Calculated properties

## tetragonal CsGaO₂ (I4̄2d)
PBE results
volume of the conventional unit cell (16 atoms): 293.9 Å³

## CuPt-ordered InGaSb₂ (R3m)
LAK results
unit cell volume (hexagonal axes): 409.7 Å³
number of formula units Z: 3

## monoclinic Y₂ZrSnO₆ (C2)
r²SCAN results
unit cell volume (20 atoms): 279.2 Å³

## hexagonal Na₂Zn₂PAs (P6̄m2)
MS2 results
volume of the conventional unit cell: 121.5 Å³
number of formula units Z: 1

## rhombohedral Cs₃YF₆ (R3̄)
r²SCAN results
volume of the unit cell (hexagonal axes, Z = 3): 716.4 Å³
volume per atom: 23.88 Å³

## rhombohedral LiMoN₂ (R3m)
PBEsol results
cell volume V (hexagonal axes): 113.5 Å³
number of atoms in the cell: 12

## tetragonal Lu₅YNiCu₃ (P4mm)
r²SCAN results
volume of the unit cell: 212.4 Å³
number of formula units Z: 1
volume per atom: 21.24 Å³

## monoclinic W₃Pt (P2/m)
PBE results
unit-cell volume (Z = 2): 128.7 Å³

## cubic Cu₂HfIn (Fm3̄m)
r²SCAN results
unit cell volume: 256.0 Å³
number of formula units Z: 4

## trigonal In₂GaAlN₄ (P3m1)
SevenNet-0+D3(BJ) (machine-learned potential) results
volume of the unit cell: 106.5 Å³
number of formula units Z: 1
volume per atom: 13.31 Å³

## B1 niobium(IV) carbide
PBE0 results
volume of the unit cell (8 atoms): 88.24 Å³

## Mn5Fe (Cmmm)
OFR2 results
remark: doubtful
volume of the conventional unit cell (Z = 2): 132.7 Å³

## monoclinic Sc₄TiAsTe₂ (P2/m)
PET-OMat-S (machine-learned potential) results
remark: not the ground state
volume of the conventional unit cell (Z = 1): 192.0 Å³

## orthorhombic ScZr₂In₃ (Cmmm)
PBEsol results
cell volume: 255.7 Å³
number of formula units Z: 2

## cubic Li₈Na₄Hg₃Pb (Pm3̄m)
PBEsol results
volume of the conventional unit cell (Z = 1): 323.0 Å³

## tetragonal Ti₂VCN₂ (I4/mmm)
SevenNet-0 (machine-learned potential) results
conventional cell volume (12 atoms): 113.3 Å³
volume per atom: 9.441 Å³

## trigonal MgCd₂SnO₄ (P3m1)
LDA results
volume of the unit cell: 122.7 Å³
number of formula units Z: 1

## orthorhombic ScTeI (Pmmn)
r²SCAN+rVV10 results
unit cell volume: 201.8 Å³
number of atoms in the cell: 6

## monoclinic SnMo₂O₅ (P2₁/c)
r²SCAN+rVV10 results
unit cell volume (Z = 8): 830.7 Å³

## orthorhombic NbAl (Cmcm)
HSEsol results
unit cell volume: 131.2 Å³
number of atoms in the cell: 8
volume per atom: 16.40 Å³

## monoclinic CoNi₃ (C2/m)
MACE-MPA-0 (machine-learned potential) results
conventional cell volume (Z = 2): 87.56 Å³
volume per atom: 10.95 Å³

## monoclinic Ga₂TeSe₂ (Cm)
rVV10 results
unit cell volume (Z = 4): 559.5 Å³

## Ni2PtAg3Bi6 (R-3)
r²SCAN+SOC results
volume of the unit cell (hexagonal axes, 36 atoms): 838.6 Å³
volume per atom: 23.29 Å³

## tetragonal Mo₃W₂Al (P4/mmm)
r²SCAN results
conventional cell volume (6 atoms): 93.59 Å³
volume per atom: 15.60 Å³

## AgZn2InS4 (I-4)
r²SCAN results
volume of the unit cell: 349.9 Å³
number of atoms in the cell: 16

## wurtzite cuprous chloride
PBEsol results
volume of the unit cell (4 atoms): 74.88 Å³

## monoclinic ordered Sn₀.₂₅Si₀.₇₅O₂ (C2/m)
vdW-DF-C09 results
unit-cell volume (24 atoms): 216.1 Å³
volume per atom: 9.005 Å³

## tetragonal Y₂Si₃As₄O₃ (P4̄2₁m)
SevenNet-0 (machine-learned potential) results
unit cell volume: 494.9 Å³
number of atoms in the cell: 24
volume per atom: 20.62 Å³

## In3GaTe2Se2 (P3m1)
PBE+D3(BJ) results
cell volume V: 492.6 Å³
number of formula units Z: 2
volume per atom: 30.79 Å³

## LaWN3 (P21/m)
r²SCAN results
unit cell volume: 167.8 Å³
number of atoms in the cell: 10
volume per atom: 16.78 Å³

## monoclinic Ga₂In₂AsSb₃ (Pm)
PBEsol results
unit cell volume: 240.1 Å³
number of atoms in the cell: 8

## cuprite dicopper oxide
WC results
unit cell volume: 76.10 Å³
number of formula units Z: 2